r²SCAN+rVV10 gives NpCs₄S₄ [I-42m] a volume of 39.4 Å³/atom.
WC gives CdYLa₂ [P4/mmm] (remark: doubtful) a density of states within about 0.2 eV of the Fermi level of 1.414 states/eV per atom.
r2SCAN meta-GGA predicts that ZnPdHo [P-62m] has a nearest neighbours (Pd–Zn) of 2.63 Å and a nearest neighbours (Ho–Pd) of 2.90 Å.
r²SCAN+rVV10 predicts that GaSe [P-6m2] (at 600 K) has a median free path (heat carriers) of 63 nm, a median speed (heat carriers) of 2.2 km/s and a median lifetime (heat carriers) of 22 ps.
HSE06 hybrid DFT predicts that Fr2NaVF6 [C2/m] has a sizes of the largest moments within atomic spheres (V) of 1.56 μB.
r2SCAN meta-GGA predicts that Pb2OClF [Cmme] has a bulk over shear modulus of 2.48, a longitudinal sound speed of 2.80 km/s, a transverse sound speed of 1.43 km/s, a mean sound speed of 1.60 km/s, a Debye temperature of 173 K and a minimum lattice thermal conductivity of 0.41 W/(m K).
r²SCAN with HSE06 band edges gives a Lu interstitial in Y₃LuO₆ [C2] (remark: further charges may be stable) a unpaired electrons (charge +3) of 0.00, a unpaired electrons (charge +2) of 1 and a unpaired electrons (charge 0) of 1.
r²SCAN+rVV10 gives Y₄SiTeSe₂ [P2/m] a unscreened plasma energy of free electrons of 3.87 eV, a least unscreened plasma energy over polarisations of 3.17 eV, a lowest plasmon of 16.38 eV, a sunlight absorbed by an opaque piece of 59 %, a daylight through a 10 nm film of 50 % and a width of hyperbolic range of 0.00 eV.
r2SCAN meta-GGA gives Ga₂In₂AsSb₃ [Pmm2] (-1% biaxial strain parallel to (100)) (remark: without LO-TO splitting) a highest zone-center phonon of 226 cm-1.
r2SCAN meta-GGA predicts that La6CoGa2 [P-62m] has a field gradient Vzz (Co) of 6.14 ×10²¹ V/m², a field gradient's asymmetry (Co) of 0.00, a quadrupole coupling size (Co) of 62.3 MHz, a highest NQR line (Co) of 13.4 MHz, a field gradient Vzz (Ga) of 6.59 ×10²¹ V/m² and a field gradient's asymmetry (Ga) of 0.00.
r2SCAN meta-GGA predicts that Al₂Ti₃Hf [P-3m1] has a mean Bader charge (Hf) of 0.44 e, a mean Bader charge (Ti) of 0.72 e and a mean Bader charge (Al) of -1.30 e.
PET-MAD-S 1.6 (machine-learned potential) predicts that ZnRh₂Ba₂ [C2/c] has an elastic Debye temperature of 178.2 K.